First-principles data

KFeGeO4 (P63) by r²SCAN => heat of formation -1.83 eV atom⁻¹
ZnAl2S4 (Fd-3m) by DFT-LDA => hole effective mass (harmonic mean over directions) 0.599 m_0